Simulation summary

IrPd8 (I4/mmm)
functional: HSE06 hybrid DFT
cell volume V: 265.6 Å³
number of atoms in the cell: 18